## monoclinic InSe (C2/m), holes
r2SCAN + spin-orbit coupling results
highest power factor over relaxation time (300 K): 9.0 ×10¹⁰ W/(m K² s)
highest power factor over relaxation time (600 K): 26 ×10¹⁰ W/(m K² s)
highest power factor over relaxation time (900 K): 44 ×10¹⁰ W/(m K² s)

## Ca3Rh(CN)3 (P6_3/m), electrons
HSE06 + spin-orbit coupling results
highest power factor over relaxation time (300 K): 4.0 ×10¹⁰ W/(m K² s)
highest power factor over relaxation time (600 K): 11 ×10¹⁰ W/(m K² s)
highest power factor over relaxation time (900 K): 20 ×10¹⁰ W/(m K² s)

## PKU-5 (Al4B6O15), electrons
HSE06 + spin-orbit coupling results
highest power factor over relaxation time (300 K): 3.2 ×10¹⁰ W/(m K² s)
highest power factor over relaxation time (600 K): 8.6 ×10¹⁰ W/(m K² s)
highest power factor over relaxation time (900 K): 15 ×10¹⁰ W/(m K² s)

## LaMgSn2 (I-42m), electrons
r2SCAN + spin-orbit coupling results
remark: The undoped crystal's own electrons and holes change the coefficient by 10 μV/K or more up to 10²¹ per cm³ at 300 K, up to 10²¹ at 600 K and up to 10²¹ at 900 K, and the second set's often at heavier doping and lower temperature too. Those values, of which some even have their sign reversed, hang on the overlap, and on giving electrons and holes the same relaxation time. r2SCAN can close a real gap. HSE06 gives these bands no gap
highest power factor over relaxation time (300 K): 0.14 ×10¹⁰ W/(m K² s)
highest power factor over relaxation time (600 K): 0.017 ×10¹⁰ W/(m K² s)

## AlGeSe (R-3m), holes
r2SCAN + spin-orbit coupling results
remark: The undoped crystal's own electrons and holes change the coefficient by 10 μV/K or more up to 10¹⁸ per cm³ at 900 K, and the second set's often at heavier doping and lower temperature too. Those values hang on the gap, and on giving electrons and holes the same relaxation time. r2SCAN usually makes a gap too narrow. HSE06 gives these bands a gap of 1.27 eV
highest power factor over relaxation time (with a coefficient of at least 100 microvolt per K, 300 K): 3.8 ×10¹⁰ W/(m K² s)
highest power factor over relaxation time (with a coefficient of at least 100 microvolt per K, 600 K): 12 ×10¹⁰ W/(m K² s)

## SrAgAs (P6_3/mmc), holes
HSE06 + spin-orbit coupling results
highest power factor over relaxation time (with a coefficient of at least 100 microvolt per K, 300 K): 3.2 ×10¹⁰ W/(m K² s)

## TlBiTe2 (R-3m), holes
HSE06 + spin-orbit coupling results
highest power factor over relaxation time (with a coefficient of at least 100 microvolt per K, 300 K): 8.0 ×10¹⁰ W/(m K² s)
highest power factor over relaxation time (with a coefficient of at least 100 microvolt per K, 600 K): 34 ×10¹⁰ W/(m K² s)

## MnAlSi (I4mm), holes
r2SCAN + spin-orbit coupling results
remark: The undoped crystal's own electrons and holes change the coefficient by 10 μV/K or more up to 10¹⁸ per cm³ at 600 K and up to 10¹⁹ at 900 K, and the second set's often at heavier doping and lower temperature too. Those values, of which some even have their sign reversed, hang on the gap, and on giving electrons and holes the same relaxation time. HSE06 gives these bands a gap of 2.00 eV
highest power factor over relaxation time (300 K): 14 ×10¹⁰ W/(m K² s)
highest power factor over relaxation time (600 K): 31 ×10¹⁰ W/(m K² s)
highest power factor over relaxation time (900 K): 52 ×10¹⁰ W/(m K² s)

## pyrochlore Ca2Sb2O7, holes
HSE06 + spin-orbit coupling results
highest power factor over relaxation time (300 K): 21 ×10¹⁰ W/(m K² s)
highest power factor over relaxation time (600 K): 30 ×10¹⁰ W/(m K² s)
highest power factor over relaxation time (900 K): 30 ×10¹⁰ W/(m K² s)

## KCa4(BO3)3 (Ama2), electrons
r2SCAN + spin-orbit coupling results
highest power factor over relaxation time (300 K): 5.8 ×10¹⁰ W/(m K² s)
highest power factor over relaxation time (600 K): 12 ×10¹⁰ W/(m K² s)
highest power factor over relaxation time (900 K): 20 ×10¹⁰ W/(m K² s)

## AgCuCdSiTe4 (I-4), holes
r2SCAN + spin-orbit coupling results
remark: The undoped crystal's own electrons and holes change the coefficient by 10 μV/K or more up to 10¹⁸ per cm³ at 600 K and up to 10¹⁹ at 900 K, and the second set's often at heavier doping and lower temperature too. Those values, of which some even have their sign reversed, hang on the gap, and on giving electrons and holes the same relaxation time. r2SCAN usually makes a gap too narrow. HSE06 gives these bands a gap of 0.96 eV
highest power factor over relaxation time (300 K): 5.2 ×10¹⁰ W/(m K² s)
highest power factor over relaxation time (600 K): 20 ×10¹⁰ W/(m K² s)
highest power factor over relaxation time (900 K): 38 ×10¹⁰ W/(m K² s)

## sulvanite-type Cu3NbTe4, holes
r2SCAN + spin-orbit coupling results
remark: The undoped crystal's own electrons and holes change the coefficient by 10 μV/K or more up to 10¹⁸ per cm³ at 900 K, and the second set's often at heavier doping and lower temperature too. Those values hang on the gap, and on giving electrons and holes the same relaxation time. r2SCAN usually makes a gap too narrow. HSE06 gives these bands a gap of 1.41 eV
highest power factor over relaxation time (300 K): 6.1 ×10¹⁰ W/(m K² s)
highest power factor over relaxation time (600 K): 20 ×10¹⁰ W/(m K² s)
highest power factor over relaxation time (900 K): 35 ×10¹⁰ W/(m K² s)

## CaMo2O7 (P2_1), electrons
r2SCAN + spin-orbit coupling results
remark: The electrons are so heavy that they may hop rather than move in bands, which the calculation assumes
highest power factor over relaxation time (300 K): 3.8 ×10¹⁰ W/(m K² s)
highest power factor over relaxation time (600 K): 3.5 ×10¹⁰ W/(m K² s)
highest power factor over relaxation time (900 K): 3.0 ×10¹⁰ W/(m K² s)

## Ca2Ag3TaO6 (C2/m), holes
HSE06 + spin-orbit coupling results
highest power factor over relaxation time (300 K): 43 ×10¹⁰ W/(m K² s)
highest power factor over relaxation time (600 K): 65 ×10¹⁰ W/(m K² s)
highest power factor over relaxation time (900 K): 73 ×10¹⁰ W/(m K² s)

## YCuOS (P4/nmm), holes
r2SCAN + spin-orbit coupling results
highest power factor over relaxation time (300 K): 13 ×10¹⁰ W/(m K² s)
highest power factor over relaxation time (600 K): 27 ×10¹⁰ W/(m K² s)
highest power factor over relaxation time (900 K): 38 ×10¹⁰ W/(m K² s)

## Sr2Sc2O5 (P4/mmm), holes
HSE06 + spin-orbit coupling results
highest power factor over relaxation time (300 K): 7.5 ×10¹⁰ W/(m K² s)
highest power factor over relaxation time (600 K): 17 ×10¹⁰ W/(m K² s)
highest power factor over relaxation time (900 K): 34 ×10¹⁰ W/(m K² s)

## Ca2Ti3O8 (C2/m), electrons
r2SCAN + spin-orbit coupling results
highest power factor over relaxation time (300 K): 16 ×10¹⁰ W/(m K² s)
highest power factor over relaxation time (600 K): 32 ×10¹⁰ W/(m K² s)
highest power factor over relaxation time (900 K): 40 ×10¹⁰ W/(m K² s)

## AgSnSbS4 (Imma), electrons
r2SCAN + spin-orbit coupling results
remark: The undoped crystal's own electrons and holes change the coefficient by 10 μV/K or more up to 10¹⁹ per cm³ at 300 K, up to 10²⁰ at 600 K and up to 10²⁰ at 900 K, and the second set's often at heavier doping and lower temperature too. Those values hang on the gap, and on giving electrons and holes the same relaxation time. r2SCAN usually makes a gap too narrow. HSE06 gives these bands a gap of 0.43 eV
highest power factor over relaxation time (with a coefficient of at least 100 microvolt per K, 300 K): 3.1 ×10¹⁰ W/(m K² s)
highest power factor over relaxation time (with a coefficient of at least 100 microvolt per K, 600 K): 12 ×10¹⁰ W/(m K² s)
highest power factor over relaxation time (with a coefficient of at least 100 microvolt per K, 900 K): 21 ×10¹⁰ W/(m K² s)

## BiAsSe3 (P2_1/m), electrons
HSE06 + spin-orbit coupling results
highest power factor over relaxation time (300 K): 3.9 ×10¹⁰ W/(m K² s)
highest power factor over relaxation time (600 K): 12 ×10¹⁰ W/(m K² s)
highest power factor over relaxation time (900 K): 22 ×10¹⁰ W/(m K² s)

## Ca2Sb2O2Se3 (C2/m), holes
HSE06 + spin-orbit coupling results
highest power factor over relaxation time (with a coefficient of at least 100 microvolt per K, 300 K): 3.7 ×10¹⁰ W/(m K² s)
highest power factor over relaxation time (with a coefficient of at least 100 microvolt per K, 600 K): 13 ×10¹⁰ W/(m K² s)
highest power factor over relaxation time (with a coefficient of at least 100 microvolt per K, 900 K): 37 ×10¹⁰ W/(m K² s)

## RbY(SeO3)Cl2 (P-1), electrons
r2SCAN + spin-orbit coupling results
remark: The electrons are so heavy that they may hop rather than move in bands, which the calculation assumes
highest power factor over relaxation time (300 K): 13 ×10¹⁰ W/(m K² s)
highest power factor over relaxation time (600 K): 20 ×10¹⁰ W/(m K² s)
highest power factor over relaxation time (900 K): 22 ×10¹⁰ W/(m K² s)

## AgGaGeSe4 (I-4), electrons
HSE06 + spin-orbit coupling results
highest power factor over relaxation time (300 K): 5.9 ×10¹⁰ W/(m K² s)
highest power factor over relaxation time (600 K): 20 ×10¹⁰ W/(m K² s)
highest power factor over relaxation time (900 K): 29 ×10¹⁰ W/(m K² s)

## matlockite (PbClF), electrons
HSE06 + spin-orbit coupling results
highest power factor over relaxation time (300 K): 15 ×10¹⁰ W/(m K² s)
highest power factor over relaxation time (600 K): 35 ×10¹⁰ W/(m K² s)
highest power factor over relaxation time (900 K): 51 ×10¹⁰ W/(m K² s)

## BaLaAgSe3 (Cmcm), holes
r2SCAN + spin-orbit coupling results
highest power factor over relaxation time (300 K): 6.0 ×10¹⁰ W/(m K² s)
highest power factor over relaxation time (600 K): 15 ×10¹⁰ W/(m K² s)
highest power factor over relaxation time (900 K): 25 ×10¹⁰ W/(m K² s)

## HfCoP (Pnma), electrons
HSE06 + spin-orbit coupling results
highest power factor over relaxation time (300 K): 3.5 ×10¹⁰ W/(m K² s)
highest power factor over relaxation time (600 K): 11 ×10¹⁰ W/(m K² s)
highest power factor over relaxation time (900 K): 19 ×10¹⁰ W/(m K² s)

## La2BiN (P4/nmm), holes
r2SCAN + spin-orbit coupling results
remark: The undoped crystal's own electrons and holes change the coefficient by 10 μV/K or more up to 10²⁰ per cm³ at 300 K, up to 10²⁰ at 600 K and up to 10²¹ at 900 K, and the second set's often at heavier doping and lower temperature too. Those values, of which some even have their sign reversed, hang on the overlap, and on giving electrons and holes the same relaxation time. r2SCAN can close a real gap
highest power factor over relaxation time (300 K): 7.7 ×10¹⁰ W/(m K² s)
highest power factor over relaxation time (600 K): 22 ×10¹⁰ W/(m K² s)
highest power factor over relaxation time (900 K): 34 ×10¹⁰ W/(m K² s)

## CdI2-type SnSe2, holes
r2SCAN + spin-orbit coupling results
remark: The undoped crystal's own electrons and holes change the coefficient by 10 μV/K or more up to 10¹⁸ per cm³ at 600 K and up to 10¹⁹ at 900 K, and the second set's often at heavier doping and lower temperature too. Those values, of which some even have their sign reversed, hang on the gap, and on giving electrons and holes the same relaxation time. r2SCAN usually makes a gap too narrow. HSE06 gives these bands a gap of 1.21 eV
highest power factor over relaxation time (300 K): 23 ×10¹⁰ W/(m K² s)
highest power factor over relaxation time (600 K): 51 ×10¹⁰ W/(m K² s)
highest power factor over relaxation time (900 K): 87 ×10¹⁰ W/(m K² s)

## ordered Mg0.5Zn0.5Se0.5S0.5 (P3m1), electrons
HSE06 + spin-orbit coupling results
highest power factor over relaxation time (300 K): 1.8 ×10¹⁰ W/(m K² s)
highest power factor over relaxation time (600 K): 4.8 ×10¹⁰ W/(m K² s)
highest power factor over relaxation time (900 K): 8.6 ×10¹⁰ W/(m K² s)

## Ca2PdF6 (Cmce), electrons
HSE06 + spin-orbit coupling results
remark: The electrons are so heavy that they may hop rather than move in bands, which the calculation assumes
highest power factor over relaxation time (600 K): 1.6 ×10¹⁰ W/(m K² s)
highest power factor over relaxation time (900 K): 1.1 ×10¹⁰ W/(m K² s)

## NbO2F (Ima2), holes
r2SCAN + spin-orbit coupling results
highest power factor over relaxation time (300 K): 26 ×10¹⁰ W/(m K² s)
highest power factor over relaxation time (600 K): 47 ×10¹⁰ W/(m K² s)
highest power factor over relaxation time (900 K): 58 ×10¹⁰ W/(m K² s)

## Ga2S3 (Cm), holes
r2SCAN + spin-orbit coupling results
highest power factor over relaxation time (300 K): 14 ×10¹⁰ W/(m K² s)
highest power factor over relaxation time (600 K): 27 ×10¹⁰ W/(m K² s)
highest power factor over relaxation time (900 K): 39 ×10¹⁰ W/(m K² s)

## NdAgPb (P6_3mc), electrons
r2SCAN + spin-orbit coupling results
remark: The undoped crystal's own electrons and holes change the coefficient by 10 μV/K or more up to 10²¹ per cm³ at 300 K, up to 10²¹ at 600 K and up to 10²¹ at 900 K, and the second set's often at heavier doping and lower temperature too. Those values hang on the overlap, and on giving electrons and holes the same relaxation time. r2SCAN can close a real gap. In the DFT code and without spin-orbit coupling, HSE06 gives these bands no gap
highest power factor over relaxation time (300 K): 4.0 ×10¹⁰ W/(m K² s)
highest power factor over relaxation time (600 K): 12 ×10¹⁰ W/(m K² s)
highest power factor over relaxation time (900 K): 18 ×10¹⁰ W/(m K² s)